{"compound": "Bi2P4O13", "space_group": "#15", "method": "r2SCAN+rVV10", "cell volume [Å³]": 1037, "number of atoms in the cell": 76, "volume per atom [Å³]": 13.64}
{"compound": "BeSnF4", "space_group": "#8", "method": "r2SCAN+rVV10", "volume of the conventional unit cell (Z = 2) [Å³]": 166.2}
{"compound": "In3Al2GaP3As3", "space_group": "Cm", "method": "PET-MAD-S 1.6 (machine-learned potential)", "unit-cell volume [Å³]": 582.6, "number of formula units Z": 2, "volume per atom [Å³]": 24.27}
{"compound": "W2CrTe4Se2", "space_group": "#156", "method": "r2SCAN+rVV10", "conventional cell volume [Å³]": 223.2, "number of atoms in the cell": 9, "volume per atom [Å³]": 24.80}
{"compound": "ilmenite-type MnGeO3", "space_group": "#148", "method": "PET-OMat-S (machine-learned potential)", "cell volume V (hexagonal axes, 30 atoms) [Å³]": 328.2}
{"compound": "NiTe2", "space_group": "Pnnm", "method": "optB88-vdW", "conventional cell volume (Z = 2) [Å³]": 144.2}
{"compound": "CaMg2PAs", "space_group": "#156", "method": "DFT-r2SCAN", "volume of the conventional unit cell (Z = 1) [Å³]": 112.0}
{"compound": "ThPd2Ge2", "space_group": "#139", "method": "PET-OMat-S (machine-learned potential)", "conventional cell volume [Å³]": 191.7, "number of atoms in the cell": 10}